First-principles data

## PuInKCl₅ (#2)
r²SCAN+rVV10 results
unit-cell volume: 496.5 Å³
number of atoms in the cell: 16

## Ga₂SbBi (#160)
PET-OMAD-S (machine-learned potential) results
unit-cell volume (hexagonal axes, Z = 3): 360.5 Å³

## Pd₃CoLa₄Ge₄N₄ (#121)
PET-OMat-S (machine-learned potential) results
unit-cell volume (32 atoms): 555.0 Å³
volume per atom: 17.34 Å³

## ZrSnPb₂O₆ (#225)
r²SCAN+rVV10 results
unit-cell volume (Z = 4): 553.0 Å³

## AlB2-type TiB2 (P6/mmm)
r²SCAN, at 300 K with vibrations results
unit-cell volume (3 atoms): 25.83 Å³
volume per atom: 8.610 Å³

## Ru₂IrTiSi₄ (#6)
PBEsol results
unit-cell volume: 107.9 Å³
number of atoms in the cell: 8

## NbHf₂N (#65)
HISS results
unit-cell volume (8 atoms): 130.5 Å³

## ZnMgO₂ (#166)
rigid-ion Morse (force field) results
unit-cell volume (hexagonal axes): 111.4 Å³
number of formula units Z: 3

## MoZnN₂ (#160)
r²SCAN results
unit-cell volume (hexagonal axes, 12 atoms): 118.0 Å³
volume per atom: 9.830 Å³

## GaAlIn₂N₄ (#6)
SevenNet-0 (machine-learned potential) results
unit-cell volume: 107.5 Å³
number of atoms in the cell: 8
volume per atom: 13.43 Å³

## CH₃NH₃F (#160)
r²SCAN+rVV10 results
unit-cell volume (hexagonal axes): 219.2 Å³
number of atoms in the cell: 27

## C9H17NO6 (P21)
r²SCAN+rVV10 results
unit-cell volume: 506.9 Å³
number of atoms in the cell: 66

## Al₂SrSi₂ (#164)
PBE results
unit-cell volume: 114.0 Å³
number of formula units Z: 1

## InHgCuTe₃ (#8)
r²SCAN+rVV10 results
unit-cell volume (Z = 2): 376.4 Å³

## SnGe3Si2N8 (Pm)
PBEsol results
unit-cell volume: 171.2 Å³
number of atoms in the cell: 14

## Al₂Na₂Si₃O₁₀ (#43)
r²SCAN results
unit-cell volume (Z = 8): 2096 Å³

## GaScSi₂ (#164)
PBEsol results
unit-cell volume: 138.7 Å³
number of atoms in the cell: 8
volume per atom: 17.34 Å³

## Ga₂InZn₃Pd₃Rh₃ (#35)
PBEsol results
unit-cell volume: 338.2 Å³
number of formula units Z: 2

## MoNi4 (C2/m)
PET-OMat-S (machine-learned potential) results
unit-cell volume (10 atoms): 119.3 Å³
volume per atom: 11.93 Å³

## AlNaCs₂I₆ (#164)
PET-OMat-S (machine-learned potential) results
unit-cell volume: 472.8 Å³
number of atoms in the cell: 10

## La₃C₂ (#164)
r²SCAN results
unit-cell volume: 129.6 Å³
number of atoms in the cell: 5

## ScPt2In3 (R3m)
WC results
unit-cell volume (hexagonal axes): 390.1 Å³
number of formula units Z: 3

## Mo₂Nb₂C₃ (#65)
r²SCAN results
unit-cell volume (Z = 2): 166.3 Å³

## NbTaC₂ (#8)
PBE results
unit-cell volume: 269.9 Å³
number of formula units Z: 6

## corundum-type rhodium sesquioxide
rev-vdW-DF2 results
unit-cell volume (hexagonal axes, Z = 6): 320.1 Å³
volume per atom: 10.67 Å³

## LaBiGa2O6 (R3)
BLYP results
unit-cell volume (hexagonal axes): 392.9 Å³
number of formula units Z: 3

## ZnAg₂Cu₂ (#139)
PET-OMat-S (machine-learned potential) results
unit-cell volume (10 atoms): 146.7 Å³
volume per atom: 14.67 Å³

## CuAg₅ (#47)
LDA results
unit-cell volume (Z = 1): 92.00 Å³

## WY₆O₁₂ (#148)
r²SCAN results
unit-cell volume (hexagonal axes): 769.5 Å³
number of formula units Z: 3
volume per atom: 13.50 Å³

## TaO₅As (#29)
r²SCAN results
unit-cell volume: 843.9 Å³
number of atoms in the cell: 56
volume per atom: 15.07 Å³

## Al₂CuIr (#67)
N12 results
unit-cell volume (Z = 4): 211.6 Å³
volume per atom: 13.23 Å³

## Al₄Ga₂N₅P (#156)
mBEEF results
unit-cell volume (Z = 1): 143.7 Å³